First-principles data

Within DFT-r2SCAN, tetragonal Sc5Fe4Ga in P4/mmm is found to have a conventional cell volume of 174.0 Å³ and a number of formula units Z of 1.
monoclinic CrWCl6 in P2/m was studied in r²SCAN+U+rVV10, where its cell volume equals 374.7 Å³ and its number of atoms in the cell equals 16.
NbW4RuC6 in P-6m2 was studied in revTPSS, where its unit cell volume (12 atoms) equals 124.9 Å³ and its volume per atom equals 10.40 Å³.
monoclinic Mn4AlFeCo2C8 in C2 was studied in DFT-r2SCAN (remark: doubtful), where its unit cell volume (32 atoms) equals 328.1 Å³ and its volume per atom equals 10.25 Å³.